Calculated properties

Task: estimate the r2SCAN result for CeMnAsO (P4/nmm).
Answer: unit cell volume 148.3 Å³, number of formula units Z 2 and volume per atom 18.54 Å³

Task: estimate the r2SCAN result for Ca4AgCuN2 (Amm2).
Answer: conventional cell volume (16 atoms) 313.9 Å³

Q: What does r2SCAN give for Y2Pd4ZnSn3 (P-4m2)?
A: The volume of the conventional unit cell is 206.9 Å³ and the number of formula units Z is 1.

Q: What does PBEsol give for In3As2Sb (Imm2)?
A: The unit cell volume (Z = 2) is 363.3 Å³.

Q: What does r²SCAN+rVV10 give for TiTe5 (P2/m)?
A: The cell volume V (Z = 1) is 187.3 Å³.

Task: estimate the r²SCAN+rVV10 result for MgAgNaBr4 (Imma).
Answer: cell volume V (28 atoms) 768.0 Å³

Task: estimate the PBE+U result for Sn3Cd8Eu2Sr (Pnnm).
Answer: cell volume 765.0 Å³ and number of formula units Z 2

Q: What does PET-OMAD-S (machine-learned potential) give for Zn3CaS4 (P3m1)?
A: The conventional cell volume is 172.0 Å³, the number of atoms in the cell is 8 and the volume per atom is 21.50 Å³.

Q: What does LDA give for Sr2BiTaO6 (Pmm2)?
A: The unit cell volume is 160.5 Å³ and the number of atoms in the cell is 10.

Q: What does r2SCAN give for Be3Co7B8 (P6/mmm)?
A: The unit-cell volume is 136.4 Å³ and the number of formula units Z is 1.

Task: estimate the rev-vdW-DF2 result for C15 Rh2Sm.
Answer: conventional cell volume (Z = 8) 431.0 Å³

Task: estimate the r2SCAN result for Re4Ge2Si5 (P-4c2).
Answer: cell volume (Z = 4) 620.8 Å³

Q: What does PBEsol give for Ga2Cu2ZrLa (P-6m2)?
A: The conventional cell volume is 112.7 Å³ and the number of formula units Z is 1.

Q: What does r2SCAN give for β-Mo2NdRbO8?
A: The unit cell volume is 816.0 Å³, the number of atoms in the cell is 48 and the volume per atom is 17.00 Å³.

Q: What does r2SCAN give for Sn2Ga2Ba (I4/mmm)?
A: The unit cell volume (Z = 2) is 269.5 Å³.

Task: estimate the SG4 result for Pb3Pt2Se2Te3 (R3m).
Answer: unit cell volume (hexagonal axes, 30 atoms) 764.8 Å³ and volume per atom 25.49 Å³

Q: What does PBEsol give for SnInNaF6 (P312)?
A: The cell volume V is 160.7 Å³ and the number of formula units Z is 1.

Q: What does HSE06 give for AlCo2Sc (Pm-3m)?
A: The volume of the conventional unit cell (16 atoms) is 206.9 Å³.

Q: What does r²SCAN+rVV10 give for Nb3CsO6 (Cm)?
A: The volume of the conventional unit cell is 347.8 Å³ and the number of atoms in the cell is 20.

Q: What does HSE06+D3 give for B2 InPd?
A: The cell volume V is 33.16 Å³ and the number of atoms in the cell is 2.

Task: estimate the PBEsol result for ordered Hf0.5Ti0.5O2 (P-421m).
Answer: cell volume V (12 atoms) 136.7 Å³ and volume per atom 11.39 Å³

Task: estimate the r²SCAN+U result for Ca2FeMoO6 (P21/c).
Answer: conventional cell volume (20 atoms) 230.4 Å³ and volume per atom 11.52 Å³

Q: What does r2SCAN give for Ag3SrSi (P4/nmm)?
A: The unit cell volume is 217.1 Å³ and the number of formula units Z is 2.

Q: What does PET-OMat-S (machine-learned potential) give for Sn2SrBa2Sb4 (C2/m)?
A: The unit cell volume is 658.6 Å³ and the number of formula units Z is 2.